ThSe2S (Pnma); r2SCAN; E_form: -1.67 eV/atom
Tl2O (R-3m); r2SCAN; density ρ: 9.83 g/cc; energy above the convex hull of competing phases: -97 meV/atom; crystal binding energy relative to isolated atoms: 3.00 eV/atom [experiment: density = 10.36 g/cm³ (rhombohedral), cohesive energy = 2.69 eV per atom (heats of formation)]
YMn4Sn2 (P42/mnm); r2SCAN; magnetic moment per atom: 0.00 μB/atom
YRu2Si2 (Fmmm); PET-OMAD-S (machine-learned potential); Hill-averaged shear modulus GH: 71.14 GPa; aggregate Young's modulus Y (VRH): 183.8 GPa; Γ-point frequency of the computational cell's topmost phonon branch: 393.5 cm-1; VRH Poisson's ratio: 0.292; polycrystalline P-wave velocity: 5.837 km/s; vt (polycrystal): 3.164 km/s
Li2BaBi2 (I4/mmm); r2SCAN+rVV10; lowest principal plasma energy: 1.25 eV; planar-surface αs: 49 %
HfTiS2Se2 (Pm), sheet, 1 layer; PBE+D3(BJ); cleavage energy: 0.45 J m⁻²
Ag2ZnF4 (I4/mmm); r2SCAN+rVV10; density ρ: 6.30 g/cc; crystal binding energy relative to isolated atoms: 3.40 eV/atom
hcp Hf (P63/mmc), +4.5% shear strain between [0001] and [11-20]; r2SCAN; min. optical phonon freq. at Γ (imag. as negative): 77.84 cm-1
Ni4SiB (P-6); r2SCAN; E_form: -0.39 eV/atom
Ra2ZnWO6 (P63mc); r2SCAN; density ρ: 9.05 g/cc; energy above the convex hull of competing phases: 15 meV/atom; crystal binding energy relative to isolated atoms: 5.54 eV/atom
Cu/Ni(111) (ε = +1.5%, T = 160 °C, p = 100 Pa); VASP (RPBE); minimum site-exchange energy with the second layer: 0.24 eV; energy barrier for O + H: 1.07 eV; activation barrier for OH + H: 0.79 eV; log10 of the cleaning time in s: 2.13
AlN (F-43m); PBEsol; density ρ: 3.247 g/cc; average nearest-neighbour interatomic distance: 1.895 Å; cell parameter a: 4.377 Å; avg. NN distance at the N site (4 neighbors): 1.895 Å [experiment: a = 4.38 Å (zincblende, 298 K); AlN (wurtzite, P63mc): density = 3.2 g/cm³ (technical-grade ceramic, approximate guide value)]